First-principles data

Gd2MgSiO6 [P2_1/c] by r2SCAN meta-GGA => unit cell volume 210.8 Å³, number of formula units Z 2